DFT (PBEsol) gives orthorhombic BaIn6 (Cmmm) (wavelength: 633, thickness: 10) a chroma of 3, an α_sol (flat surface) of 24 %, a luminous transmittance in daylight (10 nm film) of 19 %, a hyperbolic bandwidth of 0.00 eV and a ΔR between polarizations at 633 nm of 5 points. r2SCAN+rVV10 gives the cubic BaSrPt(111) surface (F-43m) an E_surf of 0.50 J/m². r2SCAN+rVV10 predicts that Zr3Pt (Pm-3n) has a magnetization M of 0.00 Bohr magnetons per atom. MACE-MPA-0 (machine-learned potential) predicts that tetragonal TaRhCoAl (P4mm) has a lowest zone-center optical phonon frequency (negative if imaginary) of 90.86 cm^-1. DFT (PBEsol) gives RbLiS (P4/nmm) an elastic modulus C13 of 17.95 GPa, an elastic modulus C33 of 39.09 GPa, an elastic modulus C44 of 13.66 GPa, a Poisson's ratio (Voigt–Reuss–Hill average) of 0.244, a longitudinal sound velocity v_l (polycrystalline) of 4.054 km/s and a transverse elastic wave velocity in the polycrystal of 2.360 km/s. Boltzmann equation in PET-OMAD, on a structure that the potential relaxed and DFT didn't gives trigonal BeAuScS3 (P-3m1) (temperature: 300) a mean lattice thermal conductivity κ_L at room temperature (BTE, machine learning potential) of 5.21 W/(m K), a MLIP-BTE lattice thermal conductivity κ_L in the best-conducting direction at room temperature of 6.70 W/(m K), a lowest directional lattice thermal conductivity at room temperature from the Boltzmann transport equation with a machine-learning interatomic potential of 2.23 W/(m K), a κ_ph anisotropy ratio (max/min, 300 K, MLFF + BTE) of 3.01, a directionally averaged lattice thermal conductivity κ_L of the isotopically pure crystal at room temperature from the phonon BTE with an ML potential of 5.27 W/(m K) and a mode-averaged relative phonon linewidth ⟨Γ/ω⟩ (MLFF + BTE, 300 K) of 3.6 %. r2SCAN meta-GGA gives monoclinic KTaWO6 (Cm) an enthalpy of formation of -2.64 eV/atom. r2SCAN+D4 predicts that orthorhombic Ge2Se3Cl2 (Imm2) has a magnetization M of 0.00 Bohr magnetons per atom. r2SCAN meta-GGA predicts that Nd3Lu4Mg13 (P4mm) has a density ρ of 4.68 g/cm³ and an energy above the convex hull of competing phases of 28 meV per atom. r2SCAN meta-GGA gives trigonal Cs2TeO3 (caesium tellurite) (P-3) a density ρ of 4.59 g/cm³, an energy above the convex hull of competing phases of -122 meV per atom and an energy of cohesion of 3.64 eV/atom. r2SCAN meta-GGA gives tetragonal CaNi4Ga2 (P4_2/mnm) a magnetization M of 0.00 Bohr magnetons per atom. r2SCAN meta-GGA predicts that tetragonal PbZnO2 (P4mm) has a volume of 17.3 Å3/atom.